Computed values

| crystal | symmetry | case | method | remark | result | measured |
|---|---|---|---|---|---|---|
| Ge(111) with a NbCr2 overlayer | - | - | r2SCAN with HSE06 band edges | this method failed its lab check | electron barrier height 0.37 eV; hole barrier height 0.28 eV | - |
| rock-salt AsIn | Fm-3m, cubic | - | DFT (PBEsol) | - | N(E) within ~0.4 eV of EF 0.523 states/eV per atom; G_VRH 28.42 GPa; Hill-averaged Young's modulus 75.37 GPa; second-order elastic constant C11 151.8 GPa; second-order elastic constant C12 32.48 GPa; second-order elastic constant C44 16.42 GPa | AsIn (F-43m): shear modulus 28 GPa, Young's modulus 76 GPa (polycrystal) |
| Ru4Sc3V | P4/mmm, tetragonal | - | PET-OMat-S (machine-learned potential) | without LO-TO splitting | maximum zone-center phonon frequency (no LO-TO splitting) 325 cm-1 | - |
| HoO6Sr2Ta | P2_1/c, monoclinic | - | r2SCAN meta-GGA | 4f levels left out | energy above the convex hull 0.0 meV atom⁻¹; density 7.32 g/cm^3; ΔHf (incl. SOC) -3.479 eV/atom | - |
| GeHgTe4Tl2 | I-42m, tetragonal | electron transport | r2SCAN with spin–orbit coupling | The undoped crystal's own electrons and holes change the coefficient by 10 μV/K or more up to 10¹⁸ per cm³ at 300 K, up to 10¹⁹ at 600 K and up to 10²⁰ at 900 K, and the second set's often at heavier doping and lower temperature too. Those values hang on the gap, and on giving electrons and holes the same relaxation time. r2SCAN usually makes a gap too narrow. HSE06 gives these bands a gap of 0.32 eV | Seebeck coefficient α for a doping density of 1e+18/cm³ at 600 K -144 uV/K; Seebeck coefficient α for a doping density of 1e+19/cm³ at 600 K -184 uV/K; Seebeck coefficient α for a doping density of 1e+20/cm³ at 600 K -125 uV/K; Seebeck coefficient α for a doping density of 1e+21/cm³ at 600 K -59 uV/K | - |
| Ir8Pt | I4/mmm, tetragonal | - | HSE06 hybrid DFT | - | mean atomic volume 14 Å³ per atom | - |
| LiAs | P21/c | - | r2SCAN meta-GGA | - | smallest arsenic–arsenic separation d_min 2.46 Å; first-neighbor distance r(Li–As) 2.64 Å | - |
| Ta4Ti2V | P-1, triclinic | - | r2SCAN meta-GGA | - | density of states at the Fermi level with spin-orbit coupling 1.15 per eV per atom; atomisation energy per atom including spin-orbit effects 6.24 eV/atom | - |
| In6Zn7 | R-3m, rhombohedral | - | r2SCAN meta-GGA | - | energy width ΔE of the hyperbolic window 0.00 eV; mean imaginary dielectric constant ε₂ due to interband transitions at wavelengths of 800 to 2500 nm 86 | - |
| Pt9VY2 | P4/mmm, tetragonal | - | r2SCAN meta-GGA | - | largest magnetic moment from the spin density integrated over an atomic sphere 1.35 μB | - |
| Zr5Ga2Al | I4/mcm | - | r2SCAN meta-GGA | - | N(EF) 0.71 per eV per atom | - |
| ZrCoBN | P4/nmm | - | r2SCAN meta-GGA | - | first-neighbor distance r(B–N) 1.52 Å; first-neighbor distance r(Co–B) 2.02 Å; first-neighbor distance r(Zr–N) 2.24 Å | - |
| AlHfIrRu | F-43m, cubic | - | mBEEF | doubtful: the gap is so narrow that the bands may be inverted | reciprocal of the direction-averaged inverse hole effective mass 0.099 mₑ | - |
| CuHf4Rh | P4/mmm, tetragonal | - | r2SCAN meta-GGA | - | reflectance dip wavelength 690 nm; minimum reflectance of the dip 49 % | - |
| Nb7Pt | R-3m, rhombohedral | neutral Nb vacancy (site 2 of 3), 32-site supercell | r2SCAN meta-GGA | - | average nearest-neighbor outward relaxation at the defect site -0.070 Å; largest displacement of a host atom 0.136 Å | - |
| O4Sc2Zn spinel | - | p-type carriers | r2SCAN with spin–orbit coupling | - | (S²σ/τ)_max at T = 300 K 23 ×10¹⁰ W/(m K² s); (S²σ/τ)_max at T = 600 K 52 ×10¹⁰ W/(m K² s); (S²σ/τ)_max at T = 900 K 68 ×10¹⁰ W/(m K² s) | - |